Calculated properties

Q: What does r²SCAN+rVV10 shifted to the HSE06 gap give for Ba3Br2S4 in C2/c, monoclinic?
A: The E_onset (direct absorption, α = 1/μm) is 3.46 eV, the calculated excess of the optical onset over the energy gap is 0.16 eV, the E_onset (direct absorption, α = 10/μm) is 4.07 eV, the 589 nm absorption coefficient due to k-conserving transitions is 0.00 per μm and the theoretical maximum power conversion efficiency of a 0.5 μm thick solar cell from direct absorption is 1.4 %.